Simulation summary

1. Ca<sub>3</sub>Cu<sub>2</sub>O<sub>4</sub>I<sub>2</sub> [I4/mmm]: r2SCAN+rVV10 net spin moment 0.00 μ_B/atom
2. MnPd5 [Cmmm]: DFT-LDA net spin moment 0.76 μ_B/atom
3. Rb<sub>2</sub>CeMnO<sub>4</sub> [P2/m]: r2SCAN+U net spin moment 0.00 μ_B/atom
4. RbVF<sub>3</sub> [P6<sub>3</sub>cm]: r2SCAN+U net spin moment 0.00 μ_B/atom
5. SrH2 [Fm-3m]: r²SCAN net spin moment 0.00 μ_B/atom
6. Ba<sub>2</sub>UBe<sub>2</sub>As<sub>4</sub> [C2/m]: r²SCAN net spin moment 0.22 μ_B/atom
7. PtFe<sub>2</sub> [Fm-3m]: r2SCAN+SOC net spin moment 2.35 μ_B/atom
8. ScCuSn [F-43m]: r²SCAN net spin moment 0.00 μ_B/atom